| Crystal | Symmetry | Theory | Colour CIELAB (L*) | Colour CIELAB (a*) | Colour CIELAB (b*) | Colour CIELAB (C*) |
|---|---|---|---|---|---|---|
| Sr2Au3Al5 | Ibam, #72 | DFT-r2SCAN | 82 | -4 | 12 | 12 |